HSE06 predicts that F6 Fr2 K1 Mo1 (space group Fm-3m, No. 225) has a computed energy gap of 4.02 eV.

r2SCAN gives Al1 Ga8 Zn2 (space group C2/m, No. 12) a computed energy gap of 0.00 eV.

HSE06 gives As2 Ba1 Fe1 Ru1 (space group I-4m2, No. 119) a computed energy gap of 0.00 eV.

r2SCAN gives Ba1 Ge1 Ir1 Mg2 (space group P4/mmm, No. 123) a computed energy gap of 0.00 eV.